First-principles data

CaMg$_{30}$TiO$_{32}$ (No. 123) was studied in r2SCAN+U, where its E$_{hull}$ equals 33 meV per atom and its density equals 3.62 g/cm^3. Within r2SCAN+U, K$_2$PuHfO$_6$ (No. 225) is found to have an E$_{hull}$ of 33 meV per atom and a density of 6.93 g/cm^3. Experimentally, CuSO4·5H2O (P-1) has a density of 2.3 g/cm³ (298 K). CuSO4·5H2O (P-1) was studied in r2SCAN+U+rVV10, where its E$_{hull}$ equals 0.0 meV per atom and its density equals 2.39 g/cm^3. NaLiThS3 (P21/m) was studied in r2SCAN meta-GGA, where its E$_{hull}$ equals 47 meV per atom, its cohesive energy equals 4.78 eV/atom, its density equals 4.30 g/cm^3 and its formation energy with SOC equals -1.869 eV/atom. Within r2SCAN+U, Mg$_3$V$_2$Si$_4$O$_{14}$ (No. 15) is found to have an E$_{hull}$ of 92 meV per atom and a density of 3.31 g/cm^3. ordered RbSr$_{0.5}$Ca$_{0.5}$Cl$_3$ (No. 14) was studied in r2SCAN+rVV10, where its E$_{hull}$ equals 19 meV per atom, its cohesive energy equals 4.02 eV/atom and its density equals 2.74 g/cm^3. Within r2SCAN+rVV10, Tl2PbSnCl6 (P21/c) is found to have an E$_{hull}$ of 42 meV per atom, a cohesive energy of 3.18 eV/atom, a density of 5.21 g/cm^3 and a formation energy with SOC of -1.194 eV/atom. CaMg(HAsO$_4$)$_2$·2H$_2$O (No. 2) was studied in r2SCAN+rVV10, where its E$_{hull}$ equals 14 meV per atom, its cohesive energy equals 4.34 eV/atom and its density equals 3.04 g/cm^3. Ti$_2$TeS$_6$ (No. 12) was studied in r2SCAN+rVV10, where its E$_{hull}$ equals 64 meV per atom, its cohesive energy equals 4.39 eV/atom, its density equals 3.55 g/cm^3 and its formation energy with SOC equals -0.963 eV/atom. As measured, Ba2SrUO6 (perovskite type) has a formation enthalpy of -3257.3 kJ/mol (298.15 K, solution calorimetry). Within r2SCAN meta-GGA, Ba$_2$SrUO$_6$ (No. 14) is found to have an E$_{hull}$ of 0.0 meV per atom, a cohesive energy of 6.18 eV/atom, a density of 6.63 g/cm^3 and a formation energy with SOC of -3.373 eV/atom. Within r2SCAN+rVV10, Rb$_2$LiAsI$_6$ (No. 79) is found to have an E$_{hull}$ of 31 meV per atom, a cohesive energy of 2.53 eV/atom, a density of 4.43 g/cm^3 and a formation energy with SOC of -1.014 eV/atom. Within r2SCAN meta-GGA, Sr$_2$Sb$_2$O$_2$S$_3$ (No. 12) is found to have an E$_{hull}$ of 5 meV per atom, a cohesive energy of 4.29 eV/atom, a density of 4.58 g/cm^3 and a formation energy with SOC of -1.699 eV/atom.